When TaCu in R-3m is calculated with BLYP, the unit cell volume (hexagonal axes) is 97.75 Å³ and the number of formula units Z is 3.
When AlInN2 in Pna2_1 is calculated with PET-OMat-S (machine-learned potential), the volume of the unit cell is 208.8 Å³ and the number of formula units Z is 4.
We ran PBEsol on Ag4V in Fmmm and found that its volume of the unit cell is 317.6 Å³ and its number of atoms in the cell is 20.
When Hf3ScGe4Sb4 in Fmm2 is calculated with PET-OMat-S (machine-learned potential), the unit cell volume (Z = 4) is 1016 Å³.